Calculated properties

1. rock-salt NaCl (space group Fm-3m, no. 225): PBEsol unit cell volume (Z = 4) 176.6 Å³, volume per atom 22.08 Å³
2. FeGe6Se3Te4 (space group R3m, no. 160): r²SCAN+rVV10 unit cell volume (hexagonal axes) 1003 Å³, number of atoms in the cell 42, volume per atom 23.89 Å³
3. CaZnHf2N4 (space group Pm, no. 6): r2SCAN unit cell volume 99.28 Å³, number of atoms in the cell 8, volume per atom 12.41 Å³
4. SrRu2Ge2 (space group I4/mmm, no. 139): PBEsol (remark: doubtful: it relaxed to a cell whose proportions differ from the given one's by over 8%) unit cell volume (Z = 2) 187.4 Å³
5. Y15Ga3TeS11 (space group P1, no. 1): r2SCAN unit cell volume (Z = 1) 681.0 Å³
6. LaRu3GeSi (space group P6_3/mmc, no. 194): PBEsol unit cell volume 200.8 Å³, number of atoms in the cell 12
7. MgCdHg2Se4 (space group Pmm2, no. 25): PBEsol unit cell volume (8 atoms) 224.6 Å³, volume per atom 28.07 Å³
8. PbGeSi4 (space group P3m1, no. 156): PBE unit cell volume (6 atoms) 144.3 Å³, volume per atom 24.04 Å³
9. LaHfNO2 (space group Pmma): r2SCAN unit cell volume (10 atoms) 141.2 Å³, volume per atom 14.12 Å³
10. RaNbO3 (space group P6_3/mmc, no. 194): r2SCAN unit cell volume 364.8 Å³, number of formula units Z 4
11. Cs3TlSn4 (space group Ama2, no. 40): PBE unit cell volume 1604 Å³, number of atoms in the cell 32, volume per atom 50.14 Å³
12. Lu4ZrO4Se4 (space group C2/m, no. 12): PBE unit cell volume (Z = 2) 487.7 Å³, volume per atom 18.76 Å³
13. Ag15InGaP15N32 (space group I-4, no. 82): r²SCANh unit cell volume (Z = 2) 1422 Å³
14. TiNbGe2 (space group Pmm2): PET-OMat-S (machine-learned potential) (remark: doubtful: it relaxed to a cell whose proportions differ from the given one's by over 8%) unit cell volume (4 atoms) 66.96 Å³
15. MgHg3Te4 (space group P-43m, no. 215): r2SCAN unit cell volume 280.7 Å³, number of formula units Z 1
16. Na2Sr2NI3 (space group R-3m, no. 166): r2SCAN unit cell volume (hexagonal axes) 707.3 Å³, number of formula units Z 3